Task: estimate the r²SCAN result for Ti(AsO4)F (C2/c) (at 300 K).
Answer: median mean free path Λ of thermal energy carriers 15 nm, median phonon group velocity (heat-carrying modes) 3.1 km s⁻¹ and median τ of heat-carrying phonons 5.2 ps

Q: What does r2SCAN+rVV10 give for Rb2AgNbS4 (Fddd) (at 300 K)?
A: The median mean free path Λ of thermal energy carriers is 4.1 nm, the median phonon group velocity (heat-carrying modes) is 1.5 km s⁻¹ and the median τ of heat-carrying phonons is 3.3 ps.

Task: estimate the r2SCAN+U result for hexagonal cerium phosphate (T = 300 K).
Answer: median mean free path Λ of thermal energy carriers 29 nm, median phonon group velocity (heat-carrying modes) 2.9 km s⁻¹ and median τ of heat-carrying phonons 8.4 ps

Task: estimate the r2SCAN+U result for HT-lithium cobalt oxide (T = 600 K).
Answer: median mean free path Λ of thermal energy carriers 11 nm, median phonon group velocity (heat-carrying modes) 5.0 km s⁻¹ and median τ of heat-carrying phonons 2.0 ps

Q: What does r²SCAN give for calcium thiosilicate (Pnma) (T = 600 K)?
A: The median mean free path Λ of thermal energy carriers is 17 nm, the median phonon group velocity (heat-carrying modes) is 2.6 km s⁻¹ and the median τ of heat-carrying phonons is 5.8 ps.

Task: estimate the r²SCAN result for IrCa₃O₆ (R3̄) (T = 600 K).
Answer: median mean free path Λ of thermal energy carriers 29 nm, median phonon group velocity (heat-carrying modes) 2.9 km s⁻¹ and median τ of heat-carrying phonons 9.4 ps

Task: estimate the r2SCAN+rVV10 result for Ga₂SeS₂ (I4₁md) (T = 600 K).
Answer: median mean free path Λ of thermal energy carriers 66 nm, median phonon group velocity (heat-carrying modes) 2.2 km s⁻¹ and median τ of heat-carrying phonons 21 ps

Task: estimate the r2SCAN+U result for monoclinic bismuth manganite (C2/c) (T = 300 K).
Answer: median mean free path Λ of thermal energy carriers 17 nm, median phonon group velocity (heat-carrying modes) 2.1 km s⁻¹ and median τ of heat-carrying phonons 7.5 ps

Task: estimate the r²SCAN result for Ag2TiTeO6 (R3) (at 300 K).
Answer: median mean free path Λ of thermal energy carriers 5.3 nm, median phonon group velocity (heat-carrying modes) 2.2 km s⁻¹ and median τ of heat-carrying phonons 2.5 ps

Task: estimate the r²SCAN result for ZnGeO3 (C2/c) (at 600 K).
Answer: median mean free path Λ of thermal energy carriers 13 nm, median phonon group velocity (heat-carrying modes) 3.1 km s⁻¹ and median τ of heat-carrying phonons 3.3 ps

Task: estimate the r2SCAN+U result for CrLaTeO₆ (P3̄1c) (T = 300 K).
Answer: median mean free path Λ of thermal energy carriers 25 nm, median phonon group velocity (heat-carrying modes) 2.7 km s⁻¹ and median τ of heat-carrying phonons 9.8 ps

Q: What does r2SCAN+rVV10 give for chromium antimony triselenide (Pnma) (T = 300 K)?
A: The median mean free path Λ of thermal energy carriers is 17 nm, the median phonon group velocity (heat-carrying modes) is 1.7 km s⁻¹ and the median τ of heat-carrying phonons is 11 ps.